First-principles data

Task: estimate the HSE result for orthorhombic Pb6Te3Se2S (Pmm2, No. 25).
Answer: mean atomic volume 31.7 A^3/atom

Task: estimate the r²SCAN result for Be2Sn2AsP3 (C2) (remark: signs depend on the cell's orientation).
Answer: e34 component of the piezoelectric stress tensor -0.04 C/m2 and e36 component of the piezoelectric stress tensor -0.05 C/m2

Q: What does r²SCAN+U+rVV10 give for monoclinic K3VCl7 (Cm, No. 8)?
A: The hole effective mass along a direction 8° from [101] is 8.2 m0, the hole effective mass along [010] is 14 m0 and the hole effective mass along a direction 13° from [10−1] is 23 m0.

Q: What does r²SCAN give for Ni6AuGe (P4/mmm)?
A: The mean atomic volume is 11.7 A^3/atom.

Task: estimate the r²SCAN+U result for CuCoPdO4 (Imma) (at 300 K).
Answer: third- to second-order force ratio F_3/F_2 in percent at classical thermal displacements 14, four-phonon percentage of the total scattering rate of heat-carrying phonons 8 and percentage contribution of tunneling to thermal conductivity 1

Task: estimate the r²SCAN on a learned potential's paths result for Ag migration by the vacancy mechanism in AgCuS (Pnma) (charge: 1, path: the easiest).
Answer: migration barrier 0.03 eV

Task: estimate the HSE result for tetragonal Ti2VAu (P4_2/mmc, No. 131).
Answer: softest optical mode frequency at q = 0 (negative if unstable) 104.3 cm-1

Task: estimate the r²SCAN with HSE06 band edges result for the O self-interstitial (O(i)) in rhombohedral Sr2O(CN2) (R-3m, No. 166) (defect formation energy minimized over growth conditions) (remark: further charges may be stable).
Answer: defect formation energy at mid-gap 3.79 eV

Q: What does r²SCAN+rVV10 give for monoclinic Cs2Sc2ZrSe6 (C2/m, No. 12)?
A: The formation energy from the elements is -1.82 eV per atom.

Task: estimate the r²SCAN+rVV10 result for C12H12BF2N3O (P-1).
Answer: energy above the ground-state hull 168 meV atom⁻¹, cohesive energy E_c 5.14 eV per atom and crystal density 1.56 g/cc

Q: What does r²SCAN give for In3O2F5 (Pnma) (at 300 K)?
A: The third- to second-order force ratio F_3/F_2 in percent at classical thermal displacements is 16, the four-phonon percentage of the total scattering rate of heat-carrying phonons is 8 and the percentage contribution of tunneling to thermal conductivity is 23.

Q: What does r²SCAN give for La5Cu2Zn5 (C2/m)?
A: The real part of the relative permittivity at 633 nm is -10 and the imaginary part of the relative permittivity at 633 nm is 15.

Q: What does r²SCAN with HSE06 band edges give for an interstitial Ni atom (Ni(i)) in orthorhombic HfO2 (Pca2_1, No. 29) (remark: further charges may be stable)?
A: The E_c − ε(3+/4+) is 5.42 eV, the ε(2+/3+) − E_v is 1.07 eV, the E_c − ε(2+/3+) is 5.02 eV, the ε(+/2+) − E_v is 2.61 eV and the E_c − ε(+/2+) is 3.48 eV.

Task: estimate the HSE12s result for orthorhombic Zr2Zn3Si (Pmm2, No. 25).
Answer: DOS near E_F (about ±0.2 eV) 0.399 states/eV per atom

Q: What does r²SCAN with spin–orbit coupling give for p-type carriers in orthorhombic CuScTiS4 (Imma, No. 74) (remark: The undoped crystal's own electrons and holes change the coefficient by 10 μV/K or more up to 10²⁰ per cm³ at 300 K, up to 10²⁰ at 600 K and up to 10²⁰ at 900 K, and the second set's often at heavier doping and lower temperature too. Those values hang on the overlap, and on giving electrons and holes the same relaxation time. r2SCAN can close a real gap. HSE06 gives these bands a gap of 0.34 eV)?
A: The absolute Seebeck coefficient S(T = 900 K) at doping level N = 1e+18 cm⁻³ is 39 uV/K, the absolute Seebeck coefficient S(T = 900 K) at doping level N = 1e+19 cm⁻³ is 43 uV/K, the absolute Seebeck coefficient S(T = 900 K) at doping level N = 1e+20 cm⁻³ is 82 uV/K and the absolute Seebeck coefficient S(T = 900 K) at doping level N = 1e+21 cm⁻³ is 110 uV/K.

Q: What does r²SCAN give for orthorhombic SrAu2SnS4 (I222, No. 23)?
A: The magnetic moment per atom is 0.00 Bohr magnetons per atom.

Task: estimate the r²SCAN+rVV10 with HSE06 band edges result for Si2CN4(100) with a CdP2(010) overlayer.
Answer: VBM of CdP2 relative to Si2CN4 2.97 eV and CBM of CdP2 relative to Si2CN4 -0.682 eV

Task: estimate the r²SCAN result for the (310) surface of Bi2W2O9 (Pbcn) (ending in O (out of 3 O) over O, W, Bi, O, 2 O, 2 O (out of 3 O) and O).
Answer: change in distance of the outermost O atoms from the slab midplane on relaxation -0.03 Å

Task: estimate the PET-MAD-S 1.6+D3(BJ) (machine-learned potential) result for C-site N (N(C)) in rhombohedral Y2CI2 (R-3m, No. 166) (site fraction 1/7).
Answer: ΔE_sub -2.68 eV

Task: estimate the r²SCAN+U result for cubic Ce2Zr2O7 (Fd-3m, No. 227).
Answer: V_zz(Zr) 12.3 ×10²¹ V/m², EFG asymmetry parameter η at the Zr site 0.00, size of the Zr NMR quadrupolar coupling C_Q 52.2 MHz and highest pure quadrupole resonance frequency of zirconium 15.6 MHz

As measured, Lu2S3 (corundum, R-3c) has a band gap of 3.18 eV.
Q: What does HISS+SOC give for monoclinic Lu2S3 (C2/c, No. 15)?
A: The calculated bandgap energy is 3.02 eV.

Q: What does r²SCAN give for BaAu3Si2 (C2/m)?
A: The Ba 5p orbital occupancy per atom is 6.0, the DOS-weighted average of E − E_F over occupied Ba 5p states is -14.13 eV, the Au 5d orbital occupancy per atom is 9.6, the DOS-weighted average of E − E_F over occupied Au 5d states is -5.48 eV, the Si 3p orbital occupancy per atom is 3.2 and the DOS-weighted average of E − E_F over occupied Si 3p states is -4.00 eV.

Task: estimate the r²SCAN+rVV10 result for LaRh2(111)/Ge2As2Te5(0001).
Answer: minimum distance across the interface d_min 2.47 Å and interface dipole potential -1.24 eV

Task: estimate the r²SCAN result for monoclinic NbOF (P2/m, No. 10).
Answer: crystal density 4.60 g/cc, signed distance to the hull of all other phases (positive above) 60 meV atom⁻¹, cohesive energy E_c 6.17 eV per atom and density of states at the Fermi level 0.05 per eV per atom